crystal, symmetry, theory, remark, "orientation-averaged κph at room temperature with all elements monoisotopic (Boltzmann transport, r2SCAN with a Hubbard U correction) [W/mK]"
tetragonal NiO₆Ta₂, P4₂/mnm, r²SCAN+U, without scattering by spins, 6.76